spinel Ni₃O₄ by r2SCAN+U (remark: metallic, and in good metals electrons carry most of the heat) => bulk over shear modulus 3.00, longitudinal sound speed 6.98 km/s, transverse sound speed 3.35 km/s, mean sound speed 3.77 km/s, Debye temperature 525 K, minimum lattice thermal conductivity 1.7 W/(m K)
orthorhombic potassium sulfocyanate (Pbcm) by r²SCAN => bulk over shear modulus 1.76, longitudinal sound speed 4.14 km/s, transverse sound speed 2.36 km/s, mean sound speed 2.62 km/s, Debye temperature 283 K, minimum lattice thermal conductivity 0.65 W/(m K)
orthorhombic HfRh₂Sn₂ (Pmmn) by r²SCAN (remark: metallic, and in good metals electrons carry most of the heat) => bulk over shear modulus 3.35, longitudinal sound speed 4.31 km/s, transverse sound speed 1.99 km/s, mean sound speed 2.25 km/s, Debye temperature 249 K, minimum lattice thermal conductivity 0.64 W/(m K)
hexagonal Fe₃SnGe₂ (P6/mmm) by r²SCAN (remark: metallic, and in good metals electrons carry most of the heat) => bulk over shear modulus 1.94, longitudinal sound speed 5.08 km/s, transverse sound speed 2.80 km/s, mean sound speed 3.12 km/s, Debye temperature 372 K, minimum lattice thermal conductivity 0.95 W/(m K)
tetragonal LaMnPdGe₂ (I-4m2) by r²SCAN (remark: metallic, and in good metals electrons carry most of the heat) => bulk over shear modulus 1.90, longitudinal sound speed 4.74 km/s, transverse sound speed 2.63 km/s, mean sound speed 2.93 km/s, Debye temperature 324 K, minimum lattice thermal conductivity 0.77 W/(m K)
monoclinic LaZrF₇ (P2₁) by r²SCAN => bulk over shear modulus 1.89, longitudinal sound speed 4.35 km/s, transverse sound speed 2.42 km/s, mean sound speed 2.70 km/s, Debye temperature 310 K, minimum lattice thermal conductivity 0.76 W/(m K)
cubic La₃Ag₃Bi₄ (I-43d) by r2SCAN+rVV10 => bulk over shear modulus 1.83, longitudinal sound speed 3.47 km/s, transverse sound speed 1.95 km/s, mean sound speed 2.17 km/s, Debye temperature 213 K, minimum lattice thermal conductivity 0.45 W/(m K)
BaPtAgIn (R3m) by r²SCAN (remark: metallic, and in good metals electrons carry most of the heat) => bulk over shear modulus 2.54, longitudinal sound speed 3.10 km/s, transverse sound speed 1.57 km/s, mean sound speed 1.76 km/s, Debye temperature 175 K, minimum lattice thermal conductivity 0.39 W/(m K)